Calculated properties

At the r²SCAN level, Ga₂Ag₅Mg (I4/mmm) shows a real dielectric function ε1(633 nm) of -20 and an imaginary part of the relative permittivity at 633 nm of 6.8. According to r²SCAN, Ag₃MgLa₄ (Pmmm) has a Vzz(Mg) of 0.39 ×10²¹ V/m², a magnesium electric field gradient (EFG) asymmetry parameter of 0.70, an absolute value of the nuclear quadrupole coupling constant of magnesium of 1.88 MHz and a highest NQR transition frequency for Mg of 0.521 MHz. According to r2SCAN with HSE06 band edges, a Sb-for-Ge substitution (Sb_Ge) in Cu₆BaGe₂S₈ (Pbcm) (4c (0.01, 0.25, 0)) has an ε(+/0) − Ev of 1.03 eV, an Ec − ε(+/0) of 1.06 eV, an ε(0/-) − Ev of 1.10 eV and an Ec − ε(0/-) of 0.99 eV. At the r²SCAN level, Zn₄Cu (I4/m) shows a per-atom electron population of the occupied Cu(3d) states of 9.8, a barycentre of the filled part of the Cu 3d band referenced to the Fermi energy of -3.72 eV, a per-atom electron population of the occupied Zn(3d) states of 10 and a barycentre of the filled part of the Zn 3d band referenced to the Fermi energy of -8.14 eV. At the r²SCAN level, In₃AgHf₂ (P4/mmm) shows an average net Bader charge per Hf atom of 0.79 e, an average net Bader charge per Ag atom of -0.28 e and an average net Bader charge per In atom of -0.43 e. At the r2SCAN+U shifted to the HSE06 gap level, Ra2NiPuO6 (Fm-3m) shows an absorption coefficient at 589 nm from direct transitions of 0.00 per μm and a maximum theoretical PV efficiency for a 0.5-micrometer-thick absorber (direct absorption only) of 7.8 %. According to r2SCAN with HSE06 band edges, a Cr-for-Ga substitution (Cr_Ga) in Ga₂Ca₃P₄ (C2/c) (at the defect's most favorable μ limit) has an E_f(q = +2, EF = E_VBM) of 0.79 eV, an E_f(q = +1, EF = E_VBM) of 0.39 eV, an E_f(q = 0, EF = E_VBM) of 0.66 eV, an E_f(q = -1, EF = E_VBM) of 1.31 eV, an E_f(q = -2, EF = E_VBM) of 2.52 eV and an E_f(q = -3, EF = E_VBM) of 4.65 eV. At the HSE06 + SOC level, holes in antifluorite magnesium silicide shows a thermopower S with 1e+18 carriers/cm³ at 300 K of 559 μV/K, a thermopower S with 1e+19 carriers/cm³ at 300 K of 362 μV/K, a thermopower S with 1e+20 carriers/cm³ at 300 K of 175 μV/K and a thermopower S with 1e+21 carriers/cm³ at 300 K of 46 μV/K.